First-principles data

Crystal  Functional  Result
monoclinic MoO₂(010) on top of pyroxene-type BiGaO₃(010)  r²SCAN+rVV10  shortest film–substrate distance 3.05 Å; interface dipole potential 0.0492 eV
hexagonal Ti(0001) on top of monoclinic ScAl₃N₄(010) [wurtzite (11-20)]  r²SCAN+rVV10  shortest film–substrate distance 1.97 Å; interface dipole potential 1.89 eV
I4/mcm W5Si3(110) on P41212 TeO2(110)  r²SCAN+rVV10  shortest film–substrate distance 1.66 Å; interface dipole potential -0.282 eV
bcc Ta(111) on top of cubic Ge(111), fit 2  r²SCAN+rVV10  shortest film–substrate distance 2.51 Å; interface dipole potential -0.919 eV
Td-WTe₂(001) on top of orthorhombic Ca₂Si(100)  r²SCAN+rVV10  shortest film–substrate distance 3.04 Å; interface dipole potential 1.89 eV
β-Mo₂N(001) on top of orthorhombic BaCl₂(100)  r²SCAN+rVV10  shortest film–substrate distance 2.57 Å; interface dipole potential 0.200 eV
tetragonal MoSi₂(110) on top of tetragonal La₂O₂Te(103), fit 4  r²SCAN+rVV10  shortest film–substrate distance 1.73 Å; interface dipole potential 1.28 eV
Im-3m Cs(100) on P4/nmm PrOI(001)  r²SCAN+rVV10  shortest film–substrate distance 3.75 Å; interface dipole potential -0.69 eV
zinc-blende ZnTe(110) on top of cuprite Cu₂O(110)  r²SCAN+rVV10  shortest film–substrate distance 1.99 Å
cubic LaPt₂(110) on top of orthorhombic YF₃(010)  r²SCAN+rVV10  shortest film–substrate distance 2.35 Å; interface dipole potential 0.14 eV
fcc Al(100) on top of tetragonal GeO₂(100)  r²SCAN+rVV10  shortest film–substrate distance 1.72 Å; interface dipole potential -1.23 eV
hexagonal Ru₂B₃(101̄0) on top of tetragonal ZnGeAs₂(101)  r²SCAN+rVV10  shortest film–substrate distance 2.03 Å; interface dipole potential 0.655 eV
cubic TiW(100) [bcc (100)] on top of SiO₂(001) [P4₁2₁2]  r²SCAN+rVV10  shortest film–substrate distance 1.87 Å
cubic TiRu(111) on top of rhombohedral Bi₂Te₂Se(0001)  r²SCAN+rVV10  shortest film–substrate distance 2.74 Å
Pm-3m ScRh3(100) on R-3m RbTmS2(10-11)  r²SCAN+rVV10  shortest film–substrate distance 2.27 Å; interface dipole potential 2.07 eV
orthorhombic RuGa₂(111) on top of trigonal SiO₂(011̄1)  r²SCAN+rVV10  shortest film–substrate distance 1.83 Å
C2/m TaTe2(20-1) on P63/mmc WSe2(0001)  r²SCAN+rVV10  shortest film–substrate distance 3.53 Å; interface dipole potential 0.13 eV
bcc Na(110) on top of zinc-blende ZnTe(110)  r²SCAN+rVV10  shortest film–substrate distance 3.01 Å; interface dipole potential -1.80 eV
cubic Cu₃TaS₄(100) on top of cubic Cu₃NbS₄(100)  r²SCAN+rVV10  shortest film–substrate distance 2.34 Å
monoclinic Ta₆S(101̄) on top of tetragonal HfO₂(001)  r²SCAN+rVV10  shortest film–substrate distance 2.07 Å; interface dipole potential -0.41 eV
I41/amd Mo2N(101) on Pnna BiTaO4(010)  r²SCAN+rVV10  shortest film–substrate distance 1.83 Å; interface dipole potential 0.465 eV
η′-Cu₆Sn₅(110) on top of hexagonal YB₂(101̄1)  r²SCAN+rVV10  shortest film–substrate distance 1.97 Å
eulytite-type Bi₄Ge₃O₁₂(100) on top of SiO₂(001) [I4̄2d]  r²SCAN+rVV10  shortest film–substrate distance 1.60 Å
Cmce Ga(100) on Fm-3m KCl(100)  r²SCAN+rVV10  shortest film–substrate distance 3.00 Å; interface dipole potential 0.733 eV
orthorhombic ScSi(010) on top of zinc-blende BeTe(110)  r²SCAN+rVV10  shortest film–substrate distance 2.55 Å; interface dipole potential -1.58 eV
tetragonal SrGa₄(101) on top of rhombohedral MoS₂(0001)  r²SCAN+rVV10  shortest film–substrate distance 2.97 Å; interface dipole potential -2.27 eV
fcc Pb(111) on top of rhombohedral KYS₂(0001), fit 2  r²SCAN+rVV10  shortest film–substrate distance 3.53 Å; interface dipole potential 1.68 eV
hexagonal AuSn(0001) on top of tetragonal ZrO₂(101)  r²SCAN+rVV10  shortest film–substrate distance 2.10 Å
Pnma Ni2Si(001) on P4/nmm SnO(001)  r²SCAN+rVV10  shortest film–substrate distance 2.41 Å; interface dipole potential 0.54 eV
trigonal SiO₂(101̄0) on top of SiC(110) [F4̄3m]  r²SCAN+rVV10  shortest film–substrate distance 1.51 Å
hexagonal WC(101̄0) on top of M-LiTa₃O₈(110)  r²SCAN+rVV10  shortest film–substrate distance 1.39 Å; interface dipole potential 0.20 eV
cubic ScPd₃(111) on top of monoclinic Nb₂O₅(100)  r²SCAN+rVV10  shortest film–substrate distance 2.14 Å; interface dipole potential -0.452 eV